DFT results

- Ge7Si in Cmm2: Tersoff (force field) volume of the conventional unit cell 712.9 Å³, number of formula units Z 4, volume per atom 22.28 Å³
- YMg2Sr in Fm-3m: HSE06 unit cell volume (16 atoms) 510.5 Å³
- NbRu in R-3m: PBEsol volume of the conventional unit cell (hexagonal axes) 92.84 Å³, number of formula units Z 3
- VGeP in I4mm: SCAN cell volume (Z = 2) 79.44 Å³, volume per atom 13.24 Å³
- Sr2Mn2O5 in Pbam: r2SCAN unit-cell volume 224.3 Å³, number of atoms in the cell 18
- Cd2OSe in Pnma: PBEsol volume of the unit cell (16 atoms) 317.8 Å³, volume per atom 19.86 Å³
- Sr3Se2Te in P-3m1: LDA unit-cell volume (6 atoms) 184.3 Å³
- strontium titanium trioxide in P4mm: rev-vdW-DF2 volume of the conventional unit cell 60.63 Å³, number of formula units Z 1